Calculated properties

RbAlSbH (R3m), neutral Rb vacancy, 32-atom cell, from the pure elements
functional: PBEsol
formation enthalpy: 2.31 eV

magnesium tin zinc oxide MgSn2ZnO4 (#6), neutral Zn vacancy defect, 32-atom simulation cell, with respect to the elemental phases
functional: r2SCAN+D3(BJ)
formation enthalpy: 2.21 eV

W5MoAl2 intermetallic (#115), neutral Al vacancy defect, 32-atom simulation cell, with respect to the elemental phases
functional: HSE06
remark: doubtful: it includes the strain energy of another functional's geometry
formation enthalpy: 4.13 eV

Sc2Te3 (Fddd), neutral Te vacancy, site 32h at 0.12 0.37 0.54, Te-rich
functional: r2SCAN+rVV10
formation enthalpy: 2.97 eV

GaAl7P8 (P3m1), neutral Li interstitial, 48-atom cell, from the pure elements
functional: PBEsol
formation enthalpy: 0.42 eV

HfSn2S3Se3, neutral Sn on the S site (next to 3 Sn) in a sheet, 27-atom simulation cell, with respect to the elemental phases
functional: r2SCAN
formation enthalpy: 1.60 eV

calcium platinum oxide Ca2Pt3O8 (#166), neutral O vacancy defect, in the oxygen-rich limit
functional: r2SCAN
formation enthalpy: 2.40 eV

MgCd2Se2S (#36), neutral Mg vacancy defect, in the magnesium-rich limit
functional: r2SCAN+rVV10
formation enthalpy: 5.48 eV

Ir2ZnGa (P4/mmm), neutral Ir-on-Zn antisite, 32-atom cell, from the pure elements
functional: r2SCAN
remark: doubtful
formation enthalpy: 2.06 eV

HfTi2N3 (P-1), neutral H interstitial, 24-atom cell, from the pure elements
functional: PBEsol
formation enthalpy: 1.90 eV

gallium aluminum antimonide GaAlSb2 (#160), neutral Al vacancy defect, in the aluminum-rich limit
functional: r2SCAN+rVV10
formation enthalpy: 2.74 eV

RhPd3 (Pm-3m), neutral Pd-on-Rh antisite, 32-atom cell, Pd-rich
functional: HSE06
remark: doubtful: it includes the strain energy of another functional's geometry
formation enthalpy: -0.07 eV

Ge5Si2 (#44), neutral Ge vacancy defect (site 5 of 6), 28-atom supercell, Ge-rich conditions
functional: optB88-vdW
remark: doubtful: it includes the strain energy of another functional's geometry
formation enthalpy: 1.84 eV

Zr5Si3N (#162), neutral Zr vacancy defect (17-fold site), 54-atom simulation cell, with respect to the elemental phases
functional: PET-MAD-S 1.6 (machine-learned potential)
formation enthalpy: 4.33 eV

YCuSi (P63/mmc), neutral Y vacancy, 24-atom cell, from the pure elements
functional: r2SCAN+D3(BJ)-ATM
formation enthalpy: 4.87 eV

zirconium aluminum carbide Zr5AlC2 (#187), neutral Al vacancy defect, 32-atom simulation cell, with respect to the elemental phases
functional: LDA
remark: doubtful: it includes the strain energy of another functional's geometry
formation enthalpy: 2.68 eV